Computed values

1. InAuO2 in P6_3/mmc: SevenNet-0 (machine-learned potential) lowest optical-branch frequency at the BZ center (negative for an imaginary mode) 18.85 cm⁻¹
2. Cs3Bi3Te2SSe3 in Cm: PBEsol lowest optical-branch frequency at the BZ center (negative for an imaginary mode) 34.34 cm⁻¹